Simulation summary

GGA-PBE predicts that Mn (elemental manganese) (Fmmm) has a volume of the conventional unit cell (4 atoms) of 44.82 Å³. r²SCAN+U predicts that Mn2FeSbO6 (R3) has a volume of the conventional unit cell (hexagonal axes) of 342.0 Å³ and a number of atoms in the cell of 30. GGA-PBEsol predicts that PbSi3C4 (P3m1) has a volume of the conventional unit cell (8 atoms) of 96.67 Å³ and a volume per atom of 12.08 Å³. HSE06 hybrid DFT predicts that Mo3NP (Cmcm) has a volume of the conventional unit cell (20 atoms) of 248.0 Å³ and a volume per atom of 12.40 Å³.